formula	symmetry	case	functional	cleavage energy [meV/Å²]	tensile surface stress averaged over directions [N/m]
(001)-oriented monoclinic ZrS$_3$ surface	P2$_1$/m, no. 11	terminated by 2 S, with Zr beneath	r2SCAN+rVV10	20.7	-0.1
ScOCl	Pmmn	(001) surface, ending in Cl over Sc	r2SCAN+rVV10	13.4	0.0